First-principles data

With DFT-r2SCAN, we obtain for IrPtMgO6 (P-31c, no. 163) a rigidity modulus of 65.2 GPa, a Young's modulus E of 168 GPa, a Poisson's ratio ν of 0.29, a ρ of 8.43 g cm⁻³, a bulk modulus B of 123 GPa and an AU of 0.63.